La2CdO2 in Fmmm, no. 69 by DFT (LDA) → cell volume V 428.7 Å³, number of formula units Z 4
Y4N2SeS2 in C2/m by DFT-r2SCAN → volume of the conventional unit cell (Z = 2) 393.8 Å³
PtSnWTe6 in P3m1, no. 156 by rev-vdW-DF2 → unit-cell volume 247.7 Å³, number of atoms in the cell 9, volume per atom 27.52 Å³
Ag2CoV2Te6 in C2/m, no. 12 by r2SCAN+rVV10 → cell volume V 570.7 Å³, number of atoms in the cell 22